Computed values

Formula; Symmetry; Case; Functional; Result
PbO; P63mc; -; r²SCAN+rVV10; "E_exf 18.9 meV Å⁻²; exfoliation energy per atom 65 meV/atom; single-layer ionization energy (IE) 4.88 eV"
monoclinic Cs3Rb2NaCl6; C2/m; -; r²SCAN+rVV10; atomic volume 35 Å^3/atom
trigonal RuCo4Ni5; P3m1; -; PET-OMat-S (machine-learned potential); formation energy per atom 0.1 eV/atom
trigonal NiRhSn2; P-3m1; -; r2SCAN; "colour parameter L* 78; CIELAB a* 4; CIELAB yellow-blue coordinate b* 4; C*ab 6"
tetragonal Mg3ZrIr4; P4/mmm; -; PBEsol; "lowest zone-centre optic mode frequency (negative when imaginary) 84.18 cm^-1; phonon-induced electrical resistivity parallel to the basal plane at 300 K 5.090 μΩ-cm; phonon-limited resistivity along the c axis at 300 K 4.328 μΩ-cm; electron-phonon mass enhancement parameter λ 0.153; electron mean free path λ (300 K) 24.71 nm"
trigonal Np2H2Br3Cl; P3m1; -; r²SCAN+rVV10; formation energy per atom -1.6 eV/atom
rhombohedral Sb2TeS2; R3m; CB electrons; HSE06+SOC; "Seebeck coefficient at 300 K and a carrier concentration of 1e+18 cm⁻³ -396 uV/K; Seebeck coefficient at 300 K and a carrier concentration of 1e+19 cm⁻³ -202 uV/K; Seebeck coefficient at 300 K and a carrier concentration of 1e+20 cm⁻³ -67 uV/K"
rhombohedral BaMgPdAl; R3m; -; r2SCAN; "electric field gradient Vzz at Ba -10.1 ×10²¹ V/m²; EFG asymmetry (Ba) 0.00; abs(CQ) for Ba 57.5 MHz; highest Ba NQR frequency 28.7 MHz; electric field gradient Vzz at Mg 2.80 ×10²¹ V/m²; EFG asymmetry (Mg) 0.00"